Computed values

Q: What does DFT-r2SCAN give for B3 Co7 Pr2 [P6/mmm]?
A: The energy above the hull (EAH) is 96 meV per atom, the D_calc is 8.32 g/cc and the total moment (4f moments not included) is 5.36 μB per formula unit.

Task: estimate the r2SCAN+rVV10 result for I2 Sr2 Te1 [P-3m1].
Answer: energy above the hull (EAH) 9 meV per atom, cohesion energy 3.83 eV per atom, D_calc 4.41 g/cc and E_form (SOC) -1.959 eV per atom